When Ba3O6Ru in P21/c is calculated with hybrid DFT (HSE06), the theoretical least direct gap is 1.36 eV. We ran hybrid DFT (HSE06) on Na4W5S20 in P1 and found that its theoretical least direct gap is 1.71 eV and its theoretical band gap with spin-orbit coupling is 1.60 eV. We ran hybrid DFT (HSE06) on Cd4KP3 in R-3m and found that its theoretical least direct gap is 0.62 eV and its theoretical band gap with spin-orbit coupling is 0.60 eV. We ran hybrid DFT (HSE06) on NaNp3S8Tl3 in R-3m and found that its theoretical least direct gap is 2.10 eV.